Calculated properties

formula, space group, functional, volume of the unit cell [Å³], number of formula units Z
BCu6Sn2, #225, GAM, 510.1, 4